Calculations on Al₂CuIr₂CrV₂ (No. 115) with r²SCAN yield a cell volume V (8 atoms) of 106.2 Å³.

With GGA-PBEsol, we obtain for Bi₂ZnGeO₆ (No. 146) a unit cell volume (hexagonal axes, Z = 3) of 365.9 Å³.

Calculations on Li₂TlAlSe₄ (lithium thallium aluminum selenide) (No. 82) with GGA-PBEsol yield a unit-cell volume of 396.4 Å³, a number of formula units Z of 2 and a volume per atom of 24.77 Å³.

With HSE, we obtain for In₃As₂Sb (No. 71) a unit-cell volume (Z = 2) of 295.3 Å³.